According to rev-vdW-DF2+U, NaCoO₂ [P4/nmm, tetragonal] (remark: not the ground state) has a volume of the unit cell (8 atoms) of 101.5 Å³ and a volume per atom of 12.69 Å³.

According to DFT (r2SCAN), IrV₂RuO₆ [R3, rhombohedral] has a volume of the unit cell (hexagonal axes) of 309.5 Å³, a number of formula units Z of 3 and a volume per atom of 10.32 Å³.

According to DFT (PBE), CdZnSe2 [P-4m2] has a volume of the unit cell of 106.5 Å³ and a number of atoms in the cell of 4.

At the DFT (r2SCAN) level, Fe2AsTe [P63/mmc] (remark: doubtful: it relaxed to a cell whose proportions differ from the given one's by over 8%) shows a volume of the unit cell (8 atoms) of 147.5 Å³.